First-principles data

Sn2ZnNi4Y (R-3m) by r2SCAN -> energy above the ground-state hull 91 meV atom⁻¹, cohesion energy 4.15 eV/atom, density of states at the Fermi level 0.55 per eV per atom, bare Sommerfeld coefficient 10.40 mJ/(mol K²), density 8.21 g/cm^3, SOC-corrected formation energy -0.307 eV/atom
Al3Ir2Mg2 (C2/m) by r2SCAN -> energy above the ground-state hull 53 meV atom⁻¹, cohesion energy 4.71 eV/atom, density of states at the Fermi level 0.38 per eV per atom, bare Sommerfeld coefficient 6.37 mJ/(mol K²), density 7.17 g/cm^3, SOC-corrected formation energy -0.634 eV/atom